At the SCAN+rVV10 level, XeC2O4F2 (space group #12) (remark: doubtful) shows a hole mass (harmonic mean over directions) of 4.843 m_e. At the GAM level, C10H2F4O2S (space group #2) (remark: doubtful) shows a hole mass (harmonic mean over directions) of 9.003 m_e. At the DFT (PBEsol) level, Ca4Zr3PbO12 (space group #229) (remark: doubtful) shows a hole mass (harmonic mean over directions) of 1.266 m_e. According to GFN1-xTB (tight binding), ordered AgI0.25Cl0.75 (space group #221) has a hole mass (harmonic mean over directions) of 0.551 m_e, a shear modulus (Hill average) of 11.45 GPa, a Young's modulus (Hill average) of 32.22 GPa, a highest zone-centre vibration of the computed cell of 165.4 cm⁻¹, a Poisson's ratio (Hill average) of 0.407 and a longitudinal speed of sound in a polycrystal of 3.546 km/s. At the DFT (PBEsol) level, HfAuAl (space group F-43m) (remark: doubtful) shows a hole mass (harmonic mean over directions) of 1.048 m_e. According to HSE06 hybrid DFT, GdOH (space group #129) (remark: doubtful) has a hole mass (harmonic mean over directions) of 1.208 m_e. According to r2SCAN meta-GGA, Cd2Hg4SeS5 (space group Cm) has a hole mass (harmonic mean over directions) of 0.137 m_e, a highest zone-centre vibration of the computed cell of 283.2 cm⁻¹ and an energy of mixing from CdHg2S3 and CdHg2Se3 in the Cmc21 structure of 4.041 meV/atom. At the mTASK level, SrSnO3 (space group Imma) (+1.2% uniaxial strain along [010]) (remark: doubtful) shows a hole mass (harmonic mean over directions) of 1.623 m_e. According to HSE06 hybrid DFT, Cd2TaN3 (space group #36) has a hole mass (harmonic mean over directions) of 1.319 m_e. According to r2SCAN+D3(BJ), ordered InAs0.8P0.2 (space group #44) has a hole mass (harmonic mean over directions) of 0.070 m_e. According to MS0, Li3AcBi2 (space group #164) (remark: doubtful: the gap is so narrow that the bands may be inverted) has a hole mass (harmonic mean over directions) of 0.163 m_e. According to WC, Cs2GeClBr3 (space group Immm) has a hole mass (harmonic mean over directions) of 0.217 m_e. According to r2SCAN meta-GGA, InGa6P7 (space group #160) has a hole mass (harmonic mean over directions) of 0.336 m_e. At the r2SCAN meta-GGA level, Cs2InSb (space group #11) (-1% uniaxial strain along [010]) shows a hole mass (harmonic mean over directions) of 1.238 m_e, an energy relative to the unstrained cell of 0.425 meV/atom and a uniaxial stress, positive in tension of -0.277 GPa. According to r2SCAN meta-GGA, Cs2AgBiCl6 double perovskite has a hole mass (harmonic mean over directions) of 0.437 m_e. According to r2SCAN meta-GGA, BaZnO2 (space group #152) has a hole mass (harmonic mean over directions) of 2.080 m_e. At the TASK level, C14H8Se2 (space group #14) (+2% biaxial strain in the (100) plane, other dimensions held) (remark: doubtful) shows a hole mass (harmonic mean over directions) of 3.270 m_e. According to r2SCAN meta-GGA, orthorhombic BaSi2 (+3.6% biaxial strain in the (100) plane) has a hole mass (harmonic mean over directions) of 0.566 m_e and a mean in-plane stress, positive in tension of 2.066 GPa. At the r2SCAN meta-GGA level, RbGa2F7 (space group #65) (remark: doubtful) shows a hole mass (harmonic mean over directions) of 3.872 m_e. At the optB88-vdW level, AgLu2AsSe2 (space group I-4m2) shows a hole mass (harmonic mean over directions) of 0.837 m_e, a shear modulus (Hill average) of 3.88 GPa, a Young's modulus (Hill average) of 11.18 GPa, an elastic constant C11 of 59.83 GPa and an elastic constant C12 of 44.98 GPa. According to r2SCAN meta-GGA, Cs2HI (space group P4/mbm) (+1% biaxial strain in the (001) plane) (remark: doubtful) has a hole mass (harmonic mean over directions) of 3.305 m_e. According to GAM, HfSiO4 (space group #141) (+1% uniaxial strain along [001], other dimensions held) has a hole mass (harmonic mean over directions) of 2.421 m_e, an energy relative to the unstrained cell of 1.212 meV/atom and a uniaxial stress, positive in tension of 4.373 GPa. At the r2SCAN+D3(BJ)-ATM+SOC level, Cs2CaCl2I2 (space group #139) shows a hole mass (harmonic mean over directions) of 1.147 m_e. At the DFT (PBEsol) level, K2ScF5 (space group #123) (remark: doubtful) shows a hole mass (harmonic mean over directions) of 4.261 m_e.